Within r2SCAN+rVV10, glassy Al2O3–ZnO–P2O5–B2O3 (25.6 mol% Al2O3, 40 mol% ZnO, 18.4 mol% P2O5, 16 mol% B2O3) (remark: a learned potential made the glass) is found to have a harmonic lattice specific heat C_V at 100 K of 0.266 J/(g K), a harmonic lattice specific heat C_V at 150 K of 0.399 J/(g K), a harmonic lattice specific heat C_V at 200 K of 0.510 J/(g K), a harmonic lattice specific heat C_V at 250 K of 0.602 J/(g K), a harmonic lattice specific heat C_V at 300 K of 0.677 J/(g K) and a harmonic lattice specific heat C_V at 400 K of 0.790 J/(g K).